With PET-OMat-S (machine-learned potential), we obtain for LaSi2 (space group P6/mmm) a volume of the conventional unit cell of 64.76 Å³, a number of formula units Z of 1 and a volume per atom of 21.59 Å³.

Calculations on BeB2O4 (space group P-1) with r2SCAN yield a volume of the unit cell of 198.8 Å³ and a number of formula units Z of 4.

With LDA, we obtain for RbCsAu4P2 (space group I-4m2) a unit cell volume (16 atoms) of 487.4 Å³.

With r2SCAN-L, we obtain for LaLuCu2O6 (space group R32) a unit cell volume (hexagonal axes, 30 atoms) of 333.2 Å³.